First-principles data

| Formula | Space group | System | Method | Result |
|---|---|---|---|---|
| Pr2ThS5 | Pnma | at 300 K | r²SCAN | lattice thermal conductivity 2.4 W/(m K); isotopically pure lattice thermal conductivity 2.4 W/(m K); lattice thermal conductivity in 100 nm grains 1.6 W/(m K); lattice thermal diffusivity 1.5 mm²/s; isochoric heat capacity 1.60 MJ/(m³ K); heat capacity weighted anharmonic linewidth percent of frequency 2.2 |
| VAs$_2$O$_7$ | P2$_1$ | at 300 K | r2SCAN+U | lattice thermal conductivity (a) 3.8 W/(m K); lattice thermal conductivity (b) 2.5 W/(m K); lattice thermal conductivity (c) 3.0 W/(m K) |
| Ca$_2$In$_2$S$_5$ | P$\bar{3}$m1 | at 300 K | r2SCAN+rVV10 | lattice thermal conductivity 7.7 W/(m K); isotopically pure lattice thermal conductivity 7.8 W/(m K); lattice thermal conductivity in 100 nm grains 5.1 W/(m K); lattice thermal diffusivity 5.1 mm²/s; isochoric heat capacity 1.52 MJ/(m³ K); heat capacity weighted anharmonic linewidth percent of frequency 1.2 |
| BaMgO$_2$ | Cmcm | at 300 K | r²SCAN | lattice thermal conductivity 6.8 W/(m K); isotopically pure lattice thermal conductivity 6.8 W/(m K); lattice thermal conductivity in 100 nm grains 4.8 W/(m K); lattice thermal diffusivity 3.1 mm²/s; isochoric heat capacity 2.18 MJ/(m³ K); heat capacity weighted anharmonic linewidth percent of frequency 2.2 |
| ZnRuO$_4$ | P2/c | at 300 K | r²SCAN | lattice thermal conductivity 5.1 W/(m K); isotopically pure lattice thermal conductivity 5.2 W/(m K); lattice thermal conductivity in 100 nm grains 3.9 W/(m K); lattice thermal diffusivity 1.7 mm²/s; isochoric heat capacity 2.98 MJ/(m³ K); heat capacity weighted anharmonic linewidth percent of frequency 2.5 |
| SmMoO$_4$F | P2$_1$/c | at 600 K | r²SCAN | lattice thermal conductivity 1.2 W/(m K); isotopically pure lattice thermal conductivity 1.2 W/(m K); lattice thermal conductivity in 100 nm grains 1.1 W/(m K); lattice thermal diffusivity 0.48 mm²/s; isochoric heat capacity 2.58 MJ/(m³ K); heat capacity weighted anharmonic linewidth percent of frequency 8.0 |
| A-type samarium oxide | - | at 600 K | r²SCAN | lattice thermal conductivity 2.8 W/(m K); isotopically pure lattice thermal conductivity 2.8 W/(m K); lattice thermal conductivity in 100 nm grains 2.4 W/(m K); lattice thermal diffusivity 1.0 mm²/s; isochoric heat capacity 2.68 MJ/(m³ K); heat capacity weighted anharmonic linewidth percent of frequency 6.7 |
| Ag2Mg2TeO6 | C2/m | at 300 K | r²SCAN | lattice thermal conductivity 12 W/(m K); isotopically pure lattice thermal conductivity 12 W/(m K); lattice thermal conductivity in 100 nm grains 6.8 W/(m K); lattice thermal diffusivity 5.4 mm²/s; isochoric heat capacity 2.28 MJ/(m³ K); heat capacity weighted anharmonic linewidth percent of frequency 2.5 |